Within AM05, PdCoO₂ delafossite (+3.6% shear strain between [11-20] and [1-100]) is found to have a D(E) averaged from about 0.2 eV below to about 0.2 eV above EF of 0.207 states/eV per atom, a Fermi-surface average of vF of 4.152 10⁵ m/s, a total energy per atom referenced to zero strain of 3.658 meV/atom and a shear stress of 3.315 GPa.

MnCoRh₄Ga₂ [No. 123] was studied in r2SCAN, where its magnetization M equals 0.99 μ_B/atom.